We ran SevenNet-l3i5 (machine-learned potential) on Hf4C3N (R-3m) and found that its volume of the conventional unit cell (hexagonal axes, 24 atoms) is 297.0 Å³ and its volume per atom is 12.37 Å³.
We ran r2SCAN on CaGdO2 (I41/amd) and found that its volume of the conventional unit cell (Z = 4) is 225.6 Å³.
When SrBa2N3H3 (I4mm) is calculated with r2SCAN, the volume of the conventional unit cell is 295.6 Å³ and the number of formula units Z is 2.
When Re2N3F3 (C2) is calculated with PET-MAD-S 1.6 (machine-learned potential), the volume of the conventional unit cell (Z = 2) is 202.7 Å³.
We ran LDA on InBN2 (P-6m2) and found that its volume of the conventional unit cell is 56.33 Å³ and its number of atoms in the cell is 4.
When Na2TlPO4 (I-42m) is calculated with PBEsol, the volume of the conventional unit cell (16 atoms) is 231.0 Å³ and the volume per atom is 14.44 Å³.
When Nb2NiBi (P21/m) is calculated with HISS, the volume of the conventional unit cell (Z = 2) is 142.2 Å³.
We ran MACE-MPA-0 (machine-learned potential) on GaAu3Ca (I4mm) and found that its volume of the conventional unit cell is 216.3 Å³, its number of formula units Z is 2 and its volume per atom is 21.63 Å³.
We ran HSE06+D3 on AgSi2As3 (Imm2) and found that its volume of the conventional unit cell is 255.6 Å³ and its number of atoms in the cell is 12.
When Se (selenium) (Pbam) is calculated with PBE+D2, the volume of the conventional unit cell is 89.24 Å³, the number of atoms in the cell is 4 and the volume per atom is 22.31 Å³.
We ran r2SCAN+U on BaMnRuO6 (P312) and found that its volume of the conventional unit cell is 128.4 Å³ and its number of atoms in the cell is 9.
When TaZr3Se8 (P-3m1) is calculated with rev-vdW-DF2, the volume of the conventional unit cell is 291.9 Å³ and the number of atoms in the cell is 12.